First-principles data

| Formula | Space group | System | Method | ω at 50% κph accumulation [cm^-1] | ω at 90% κph accumulation [cm^-1] |
|---|---|---|---|---|---|
| Ni2Te3O8 | C2/c | 300 K | r²SCAN+U | 45 | 143 |
| P2S7 | P-1 | 300 K | r²SCAN+rVV10 | 41 | 166 |
| type-IV clathrate Si | P6/mmm | at 600 K | DFT (r2SCAN) | 68 | 137 |
| scheelite SrWO4 | I41/a | at 600 K | DFT (r2SCAN) | 49 | 288 |
| Ca5MnP4 | Cm | 300 K | DFT (r2SCAN) | 45 | 183 |
| La3SiN4F | Pnma | at 300 K | DFT (r2SCAN) | 52 | 260 |
| Ba2La2Mn4O11 | Cmmm | at 600 K | r²SCAN+U | 61 | 306 |
| CoIn2GeO6 | R3 | 600 K | r²SCAN+U | 61 | 155 |